DFT results

We ran r2SCAN+U and HSE06 on FeBa₃O₄ (R3̄c, no. 167) and found that its frequency of the strongest IR mode is 583 cm^-1, its intensity of the strongest infrared line is 1247 km/mol, its infrared intensity sum is 4809 km/mol and its largest ωLO among the polar modes is 644 cm^-1.
When ZnHgTe₂ (Cm, no. 8) is calculated with r2SCAN+rVV10 and r2SCAN, the frequency of the strongest IR mode is 170 cm^-1, the intensity of the strongest infrared line is 90.5 km/mol, the infrared intensity sum is 584 km/mol and the largest ωLO among the polar modes is 193 cm^-1.
When tetragonal double perovskite GaSr₂SbO₆ is calculated with r2SCAN, the frequency of the strongest IR mode is 656 cm^-1, the intensity of the strongest infrared line is 1779 km/mol, the infrared intensity sum is 7584 km/mol and the largest ωLO among the polar modes is 754 cm^-1.
We ran r2SCAN on Cs2S2O8 (P21/c) and found that its frequency of the strongest IR mode is 1253 cm^-1, its intensity of the strongest infrared line is 1102 km/mol, its infrared intensity sum is 4332 km/mol and its largest ωLO among the polar modes is 1324 cm^-1.